First-principles data

BEEF-vdW against the same mixture relaxed again run on Zr3Si (P42/n), compare: mixture finished: formation energy from competing phases (BEEF-vdW) = 19 meV/atom